r2SCAN meta-GGA gives AlAs2In2N in P3m1, no. 156 a volume of the conventional unit cell (Z = 1) of 132.0 Å³.
PET-OMat-S (machine-learned potential) predicts that fcc Fe in Fm-3m (remark: not the ground state) has a volume of the conventional unit cell of 41.33 Å³ and a number of atoms in the cell of 4.
r2SCAN meta-GGA predicts that FeMnV4 in C2/m, no. 12 has a volume of the conventional unit cell (Z = 2) of 153.5 Å³ and a volume per atom of 12.79 Å³.
r2SCANh predicts that AuCa16O48Ti15 in P-1, no. 2 has a volume of the conventional unit cell (80 atoms) of 891.2 Å³.
r2SCAN meta-GGA gives AsCu3O4 in I-42m, no. 121 a volume of the conventional unit cell (16 atoms) of 192.2 Å³ and a volume per atom of 12.01 Å³.
revPBE gives Ga2InP3 in R3, no. 146 a volume of the conventional unit cell (hexagonal axes, Z = 6) of 847.1 Å³.
HSEsol predicts that Cu2Nb in I4/mmm, no. 139 has a volume of the conventional unit cell (6 atoms) of 81.02 Å³.
PET-OMAD-S (machine-learned potential) gives Ag2Cu4In3PdSn2 in Pm, no. 6 a volume of the conventional unit cell of 455.4 Å³, a number of atoms in the cell of 24 and a volume per atom of 18.98 Å³.